{"compound": "Ni25Si9", "space_group": "P-3", "method": "r²SCAN", "E_above_hull [meV atom⁻¹]": 12, "atomization energy per atom [eV atom⁻¹]": 5.10, "density of states at the Fermi level [per eV per atom]": 0.56, "bare linear specific-heat coefficient γb [mJ/(mol K²)]": 44.9, "density [g/cc]": 7.90}
{"compound": "Ti3SnC", "space_group": "Pm-3m", "system": "double counting: fixed, bands: pbesol, kelvin: 600", "method": "PBEsol+DMFT at 600 K with a fixed double counting", "minimum of the magnetic-ion character at the VBM and at the CBM (DMFT, 0 if gapless or if the gap is set by a wide band) [%]": 0.00, "electronic heat capacity coefficient by DMFT [mJ/(mol K²)]": 13.5}
{"compound": "Sm2MgIrO6", "space_group": "P21/c", "method": "r²SCAN", "constant-volume heat capacity at 50 K [J/(mol K)]": 33, "constant-volume heat capacity at 100 K [J/(mol K)]": 81, "constant-volume heat capacity at 200 K [J/(mol K)]": 157, "constant-volume heat capacity at 298 K [J/(mol K)]": 196, "constant-volume heat capacity at 600 K [J/(mol K)]": 233, "constant-volume heat capacity at 1000 K [J/(mol K)]": 243}
{"compound": "La3CoAlS7", "space_group": "P63", "method": "r²SCAN", "constant-volume heat capacity at 50 K [J/(mol K)]": 77, "constant-volume heat capacity at 100 K [J/(mol K)]": 169, "constant-volume heat capacity at 200 K [J/(mol K)]": 248, "constant-volume heat capacity at 298 K [J/(mol K)]": 274, "constant-volume heat capacity at 600 K [J/(mol K)]": 293, "constant-volume heat capacity at 1000 K [J/(mol K)]": 296}
{"compound": "Pd8TeSe2", "space_group": "C2/m", "method": "r²SCAN", "E_above_hull [meV atom⁻¹]": 81, "atomization energy per atom [eV atom⁻¹]": 3.83, "density of states at the Fermi level [per eV per atom]": 0.54, "bare linear specific-heat coefficient γb [mJ/(mol K²)]": 14.1, "density [g/cc]": 10.22, "ΔHf (incl. SOC) [eV atom⁻¹]": -0.173}
{"compound": "ThOs2Si2", "space_group": "I4/mmm", "method": "r²SCAN", "vib. entropy (50 K) [J/(mol K)]": 16.5, "vib. entropy (100 K) [J/(mol K)]": 51.5, "vib. entropy (200 K) [J/(mol K)]": 109.5, "vib. entropy (298 K) [J/(mol K)]": 151.5, "vib. entropy (600 K) [J/(mol K)]": 233.0, "vib. entropy (1000 K) [J/(mol K)]": 296.0}
{"compound": "post-perovskite sodium trifluorozincate (NaZnF3)", "space_group": "Cmcm", "method": "r²SCAN", "vib. entropy (50 K) [J/(mol K)]": 7.5, "vib. entropy (100 K) [J/(mol K)]": 32.5, "vib. entropy (200 K) [J/(mol K)]": 86.0, "vib. entropy (298 K) [J/(mol K)]": 127.5, "vib. entropy (600 K) [J/(mol K)]": 208.5, "vib. entropy (1000 K) [J/(mol K)]": 271.0}
{"compound": "YMg4S5", "space_group": "I4/mmm", "method": "r²SCAN", "E_above_hull [meV atom⁻¹]": 70, "atomization energy per atom [eV atom⁻¹]": 4.30, "density of states at the Fermi level [per eV per atom]": 0.15, "bare linear specific-heat coefficient γb [mJ/(mol K²)]": 3.6, "density [g/cc]": 3.09}